Simulation summary

We ran r2SCAN meta-GGA on LaIr3Ge2 [#191] and found that its strongest Raman line is 218 cm-1.
When ZrOSe [#198] is calculated with r2SCAN meta-GGA, the strongest Raman line is 145 cm-1, the strongest Raman line percent of area is 33, the strongest Raman line efficiency is 1100 ×10⁻⁹ per cm per sr, the total Raman efficiency is 3500 ×10⁻⁹ per cm per sr and the mean electronic permittivity is 8.21.
When KCaP3O9 [P-6c2] is calculated with r2SCAN meta-GGA, the strongest Raman line is 1172 cm-1, the strongest Raman line percent of area is 28, the strongest Raman line efficiency is 38 ×10⁻⁹ per cm per sr, the total Raman efficiency is 140 ×10⁻⁹ per cm per sr and the mean electronic permittivity is 2.30.
We ran r2SCAN meta-GGA on GaTiSbO6 [P42nm] and found that its strongest Raman line is 637 cm-1, its strongest Raman line percent of area is 26, its strongest Raman line efficiency is 210 ×10⁻⁹ per cm per sr, its total Raman efficiency is 790 ×10⁻⁹ per cm per sr and its mean electronic permittivity is 4.92.
When Ge2B2O5 [#1] is calculated with r2SCAN meta-GGA, the strongest Raman line is 143 cm-1, the strongest Raman line percent of area is 7, the strongest Raman line efficiency is 41 ×10⁻⁹ per cm per sr, the total Raman efficiency is 610 ×10⁻⁹ per cm per sr and the mean electronic permittivity is 3.65.
When GaP3O9 [Cc] is calculated with r2SCAN meta-GGA, the strongest Raman line is 415 cm-1, the strongest Raman line percent of area is 13, the strongest Raman line efficiency is 21 ×10⁻⁹ per cm per sr, the total Raman efficiency is 170 ×10⁻⁹ per cm per sr and the mean electronic permittivity is 2.62.
We ran r2SCAN meta-GGA on CuGaSeS [#24] and found that its strongest Raman line is 227 cm-1, its strongest Raman line percent of area is 37, its strongest Raman line efficiency is 5700 ×10⁻⁹ per cm per sr, its total Raman efficiency is 16000 ×10⁻⁹ per cm per sr and its mean electronic permittivity is 8.35.